Simulation summary

compound & space group & case & functional & remark & result \\
\hline
Pnma BaSi2O5(100) on Fm-3m Li2Te(111) & - & - & r2SCAN+rVV10 with HSE06 band edges & - & valence offset (film less substrate) -3.20 eV; conduction offset (film less substrate) 0.557 eV \\
Si$_{3}$Y$_{2}$ & Imm2, #44 & - & r2SCAN & metallic, and in good metals electrons carry most of the heat & electronic thermal conductivity by Wiedemann Franz at 300 K 15 W/(m K); bulk over shear modulus 1.79; longitudinal sound speed 5.96 km/s; transverse sound speed 3.37 km/s; mean sound speed 3.75 km/s; Debye temperature 402 K; minimum lattice thermal conductivity 0.91 W/(m K) \\
Mo$_{5}$Ni & C2/m, #12 & - & MACE-MPA-0 (machine-learned potential) & without LO-TO splitting & highest zone-center phonon frequency 181 cm⁻¹ \\
Zn4Se3S & P-43m & S vacancy & r2SCAN with HSE06 band edges & further charges may be stable & transition level above valence band (+2/0) 1.50 eV; transition level below conduction band (+2/0) 1.09 eV; transition level above valence band (0/-2) 2.40 eV; transition level below conduction band (0/-2) 0.18 eV \\
O$_{6}$Ti$_{2}$W & P$\bar{3}$1m, #162 & - & SCAN & - & net magnetic moment 0.22 μB per atom \\
CoO$_{3}$Pd & R$\bar{3}$, #148 & - & r2SCAN+U & - & elastic constant (C11) 311 GPa; elastic constant (C12) 150 GPa; elastic constant (C13) 142 GPa; elastic constant (C33) 238 GPa; elastic constant (C44) 66.8 GPa; elastic constant (C14) 2.8 GPa \\
Ti2WCu & P4/mmm & - & rMS-RPBEl & - & formation energy -0.07 eV per atom \\
CsFeI$_{3}$ & C2/c, #15 & - & r2SCAN+U+rVV10 & - & shear modulus 6.1 GPa; Young's modulus 16.2 GPa; Poisson ratio 0.33; density 4.90 g/cm³; hydrostatic bulk modulus 15.9 GPa; universal anisotropy index 3.8 \\
LaO$_{12}$Y$_{7}$ & C2/c, #15 & (011) surface, terminated by 3 O over 6 O & r2SCAN & - & outer atoms move out from slab middle (O) -0.13 Å \\
CrSiZr & I4/mmm, #139 & - & r2SCAN & - & formation energy -0.64 eV per atom \\
SSe$_{2}$ & P2$_{1}$/c, #14 & - & r2SCAN & - & bulk modulus 12 GPa \\
Fm$\bar{3}$m LiBr(100) deposited on Fm$\bar{3}$m PbS(100) & - & - & r2SCAN+rVV10 with HSE06 band edges & - & valence offset (film less substrate) -2.59 eV; conduction offset (film less substrate) 3.10 eV \\
TiMoCo3Pt3 & P-4m2 & -2.25% biaxial strain in the (001) plane & PBEsol & - & volume 12.9 Å³ per atom \\
O$_{6}$P$_{2}$SrTl$_{2}$ & C2/m, #12 & - & r2SCAN & - & nearest neighbours (P–O) 1.53 Å; nearest neighbours (Sr–O) 2.48 Å; nearest neighbours (Tl–O) 2.92 Å \\
rutile-type O$_{2}$Rh & - & - & r2SCAN & - & field gradient Vzz (Rh) -6.59 ×10²¹ V/m²; field gradient's asymmetry (Rh) 0.10; field gradient Vzz (O) -8.86 ×10²¹ V/m²; field gradient's asymmetry (O) 0.28; quadrupole coupling size (O) 5.49 MHz; highest NQR line (O) 1.62 MHz \\
3C-CSi & - & diffusion of silicon-site tellurium via silicon vacancies, q = +1, unpaired electrons: 1 & r2SCAN & - & migration barrier (in all three dimensions) 5.67 eV; top of the highest hop in which the guest moves 4.69 eV \\
Li4RhH6 & R-3c & - & r2SCAN & - & states at the Fermi level per eV per atom of its element (Rh 4d) 0.72; states at the Fermi level per eV per atom of its element (H 1s) 0.12 \\
RhRuSe$_{4}$Ti & Cm, #8 & - & r2SCAN & - & elastic constant (C44) 50.3 GPa; elastic constant (C55) 50.8 GPa; elastic constant (C66) 46.0 GPa; elastic constant (C15) -10.4 GPa; elastic constant (C25) 23.1 GPa; elastic constant (C35) 18.9 GPa \\
a-O-Ti (33.3 at.% Ti, balance O) & - & gold at an interstitial site ($\mathrm{Au_{i}}$) & HSE06 & this method missed its lab check; a learned potential made the glass & standard deviation over sites of the vertical level above valence band (charge +3 to +2) 0.37 eV; standard deviation over sites of the vertical level above valence band (charge +2 to +3) 0.27 eV; standard deviation over sites of the vertical level above valence band (charge +2 to +1) 0.21 eV; standard deviation over sites of the vertical level above valence band (charge +1 to +2) 0.19 eV \\
LuNaSe$_{2}$ & R$\bar{3}$m, #166 & - & HSE06 & - & calculated smallest direct gap 3.936 eV \\
Hf5Ta2W2C9 & P-3m1 & - & r2SCAN & - & density 13.81 g/cm³; energy above competing phases 25 meV/atom; cohesive energy 8.14 eV/atom; states at Fermi level 0.14 per eV per atom \\
ordered Mg$_{3}$In$_{0.75}$Ga$_{0.25}$ & P4/mmm, #123 & - & r2SCAN & - & bulk modulus 45 GPa \\
Hf2CrMn3 & R-3m & - & r2SCAN & - & log moment slope with log volume 2.31; hydrostatic bulk modulus 79.8 GPa \\
Ca6Mg2C & Fm-3m & - & r2SCAN & - & longitudinal speed of sound in a polycrystal 4.983 km/s; transverse speed of sound in a polycrystal 2.758 km/s; elastic Debye temperature 286.7 K \\
Al$_{2}$CaZn$_{10}$ & Fmmm, #69 & - & r2SCAN & metallic, and in good metals electrons carry most of the heat & bulk over shear modulus 1.49; longitudinal sound speed 5.02 km/s; transverse sound speed 2.99 km/s; mean sound speed 3.31 km/s; Debye temperature 393 K; minimum lattice thermal conductivity 0.98 W/(m K) \\
DyGa$_{2}$Pd & Cmcm, #63 & - & r2SCAN & - & plasma frequency 4.45 eV; rms Fermi velocity 6.08 ×10⁵ m/s; resistivity times mean free path 15.8 ×10⁻¹⁶ Ω m²; lowest plasma frequency 4.38 eV; highest plasma frequency 4.56 eV; resistivity times mean free path along best axis 14.1 ×10⁻¹⁶ Ω m² \\
Al2S2Te & I41md & - & PBEsol & - & bulk modulus 28 GPa \\
H$_{6}$Ir$_{2}$MgTh & R$\bar{3}$m, #166 & - & r2SCAN & - & calculated least direct gap 1.54 eV; calculated band gap with spin-orbit coupling 0.50 eV \\
AlSbTeZn & Cm, #8 & - & HSE06 & - & volume 29.2 Å³ per atom \\
As$_{2}$C$_{2}$Nb$_{3}$Ti & P3m1, #156 & zirconium replacing titanium ($\mathrm{Zr_{Ti}}$), sublattice concentration 1/4 & HSE06 & - & density of states within about 0.4 eV of the Fermi level 0.239 states/eV per atom \\
IrMnZr & Imma, #74 & (103) surface & r2SCAN & - & surface energy 2.25 J/m² \\
InScSe$_{2}$ & R3m, #160 & hydrogen at an interstitial site ($\mathrm{H_{i}}$) & r2SCAN+rVV10 with HSE06 band edges & - & transition level above valence band (0/-1) 0.00 eV; transition level below conduction band (0/-1) 0.39 eV \\